We ran GFN1-xTB (tight binding) on LiAg3I4 (space group I-42m, tetragonal) and found that its unit-cell volume (16 atoms) is 551.1 Å³.
When Y2Si5 (space group P1, triclinic) is calculated with r²SCAN, the volume of the unit cell (77 atoms) is 1521 Å³.
We ran PBE on Pb6C5Ge (space group Cm, monoclinic) and found that its cell volume V is 506.2 Å³ and its number of atoms in the cell is 24.
When MgBe3S4 (space group I-42m, tetragonal) is calculated with r2SCAN+rVV10, the volume of the unit cell (16 atoms) is 258.7 Å³ and the volume per atom is 16.17 Å³.
We ran PBEsol on RbCdPBr3Cl3 (space group P1, triclinic) and found that its volume of the unit cell (Z = 1) is 299.3 Å³.
When Rb2WTcO6 (space group Fm-3m, cubic) is calculated with r2SCAN+U, the unit cell volume (40 atoms) is 502.8 Å³.
We ran r2SCAN+rVV10 on AgGa3V2O10 (space group R-3m, rhombohedral) and found that its unit cell volume (hexagonal axes, Z = 3) is 576.5 Å³.
We ran r²SCAN on Sc4SbS2 (space group Cmcm, orthorhombic) and found that its unit-cell volume is 571.5 Å³ and its number of atoms in the cell is 28.
When TaSnTe4 (space group P2/m, monoclinic) is calculated with PBE+D3(BJ), the unit cell volume (Z = 1) is 175.5 Å³ and the volume per atom is 29.25 Å³.
We ran MACE-MPA-0 (machine-learned potential) on WMoO6 (space group Amm2, orthorhombic) and found that its unit cell volume is 234.4 Å³ and its number of formula units Z is 2.
We ran r²SCAN on VIrGa (space group P-62m, hexagonal) and found that its cell volume V (Z = 3) is 126.6 Å³.
When Ta3N (space group P-6m2, hexagonal) is calculated with r2SCAN+SOC, the unit cell volume is 58.91 Å³ and the number of formula units Z is 1.
When beta-Ag8SnSe6 is calculated with HSE06 (remark: it relaxed far from the starting structure), the volume of the conventional unit cell is 710.1 Å³, the number of atoms in the cell is 30 and the volume per atom is 23.67 Å³.
When Pb2CdSnTe4 (space group R-3m, rhombohedral) is calculated with HSE06, the conventional cell volume (hexagonal axes) is 773.5 Å³, the number of atoms in the cell is 24 and the volume per atom is 32.23 Å³.
We ran BLYP on rock-salt BaS (space group Fm-3m) and found that its unit-cell volume is 279.2 Å³ and its number of atoms in the cell is 8.
When LaYPd2 (space group Fm-3m, cubic) is calculated with r²SCAN, the unit cell volume (16 atoms) is 370.4 Å³ and the volume per atom is 23.15 Å³.
When RhPt9Sn2 (space group P4/mmm) is calculated with r²SCAN, the unit cell volume is 190.9 Å³ and the number of formula units Z is 1.
When NbAl2 (space group I4/mmm, tetragonal) is calculated with PET-OMat-S (machine-learned potential), the conventional cell volume (Z = 2) is 99.40 Å³.
When CaGe38TcTe8Se32 (space group P1) is calculated with r²SCAN, the unit cell volume (80 atoms) is 2048 Å³.
We ran LAK on bismuth orthoniobate (space group I41/amd, tetragonal) and found that its unit cell volume is 388.5 Å³ and its number of formula units Z is 4.
When Sr2Rh4IrB4 (space group Fmmm, orthorhombic) is calculated with r²SCAN, the unit cell volume is 626.6 Å³ and the number of formula units Z is 4.
We ran PBE+D3(BJ) on SnSTe (space group P21/m, monoclinic) and found that its cell volume V (6 atoms) is 159.1 Å³.
We ran r2SCAN+rVV10 on C17H26N2O9 (space group P1) and found that its volume of the conventional unit cell is 462.2 Å³ and its number of atoms in the cell is 54.
We ran HSE06 on tristrontium tungstate (space group P21/c, monoclinic) and found that its unit cell volume is 294.2 Å³ and its number of formula units Z is 2.
When ordered Pt3Si1.5Ge0.5 (space group C2/m, monoclinic) is calculated with HISS, the unit cell volume is 300.1 Å³ and the number of atoms in the cell is 20.
We ran r²SCAN on Mn2Co3Tl (space group Cmmm, orthorhombic) and found that its unit cell volume is 162.3 Å³ and its number of atoms in the cell is 12.
We ran HSE06 on Rb2KBiF6 (space group C2/m, monoclinic) and found that its unit-cell volume (Z = 2) is 426.6 Å³ and its volume per atom is 21.33 Å³.
We ran HSE06+D3 on CdZnCl4 (space group P2/c, monoclinic) and found that its cell volume is 270.0 Å³ and its number of formula units Z is 2.
When Cd3Mg2Se2Te3 (space group R3m, rhombohedral) is calculated with r²SCAN, the volume of the unit cell (hexagonal axes) is 957.5 Å³ and the number of formula units Z is 3.
We ran r²SCAN on Ti2MnCoRh2Al2 (space group P-4m2, tetragonal) and found that its conventional cell volume (Z = 1) is 110.4 Å³.
We ran MS2 on CaGa2 (space group P6/mmm, hexagonal) and found that its conventional cell volume is 66.03 Å³, its number of atoms in the cell is 3 and its volume per atom is 22.01 Å³.
We ran r²SCAN on VWHg (space group P4/nmm, tetragonal) and found that its unit cell volume (6 atoms) is 102.4 Å³ and its volume per atom is 17.07 Å³.